strontium silver antimonide SrAg4Sb2 [R-3m, rhombohedral] | DFT-r2SCAN | volume of the unit cell (hexagonal axes, 21 atoms) 495.0 Å³
erbium molybdenum nitride ErMoN2 [R-3m, rhombohedral] | MACE-MPA-0 (machine-learned potential) (remark: not the ground state) | volume of the unit cell (hexagonal axes, Z = 3) 141.8 Å³ | volume per atom 11.81 Å³
intermetallic Sc2Rh3Zn [P-3m1, trigonal] | DFT-r2SCAN | volume of the unit cell (Z = 1) 91.74 Å³ | volume per atom 15.29 Å³
TaPb2SiGe4 [P-42m, tetragonal] | DFT-PBEsol | volume of the unit cell 214.6 Å³ | number of formula units Z 1
intermetallic TaWRh6 [P4/mmm, tetragonal] | DFT-r2SCAN | volume of the unit cell (Z = 1) 114.5 Å³
potassium indium chloride K2InCl3 [Immm, orthorhombic] | DFT-PBEsol | volume of the unit cell (12 atoms) 367.4 Å³ | volume per atom 30.62 Å³
praseodymium nickel germanide PrNiGe [Pnma, orthorhombic] | DFT-PBE | volume of the unit cell 234.4 Å³ | number of atoms in the cell 12
scandium aluminum arsenide ScAlAs2 [I-42d, tetragonal] | r2SCANh | volume of the unit cell (Z = 4) 407.0 Å³
intermetallic Ba4TlCdSn2 [R-3m, rhombohedral] | SevenNet-0 (machine-learned potential) | volume of the unit cell (hexagonal axes, 24 atoms) 936.3 Å³ | volume per atom 39.01 Å³
Sc6Se2TeS3 [C2, monoclinic] | PET-OMAD-S (machine-learned potential) | volume of the unit cell 458.5 Å³ | number of formula units Z 2
lanthanum rhodium silicide LaRhSi [Pnma, orthorhombic] | DFT-r2SCAN | volume of the unit cell 234.2 Å³ | number of formula units Z 4 | volume per atom 19.52 Å³
silver copper titanium sulfide Ag2Cu2TiS4 [I-42m, tetragonal] | HISS | volume of the unit cell (Z = 2) 364.9 Å³ | volume per atom 20.27 Å³
tin silicide SnSi2 [Imm2, orthorhombic] | GFN1-xTB (tight binding) | volume of the unit cell (Z = 4) 300.1 Å³
silver nickel sulfide AgNi4S8 [F-43m, cubic] | DFT-r2SCAN | volume of the unit cell 901.7 Å³ | number of formula units Z 4 | volume per atom 17.34 Å³
cadmium magnesium zinc selenide CdMgZn2Se4 [P3m1, trigonal] | DFT-PBEsol | volume of the unit cell 198.0 Å³ | number of formula units Z 1
Pb2SnSTe2 [I4/mmm, tetragonal] | DFT-r2SCAN | volume of the unit cell 381.5 Å³ | number of formula units Z 2 | volume per atom 31.79 Å³